Calculated properties

MnFeB [Cmcm, orthorhombic]
functional: r²SCAN
field gradient Vzz (B): -0.01 ×10²¹ V/m²

Sc<sub>5</sub>Sn<sub>2</sub>Bi [I4/mcm, tetragonal]
functional: r²SCAN
field gradient Vzz (Sn): 10.6 ×10²¹ V/m²
field gradient's asymmetry (Sn): 0.58
field gradient Vzz (Bi): 1.70 ×10²¹ V/m²
field gradient's asymmetry (Bi): 0.00
quadrupole coupling size (Bi): 17.4 MHz
highest NQR line (Bi): 2.89 MHz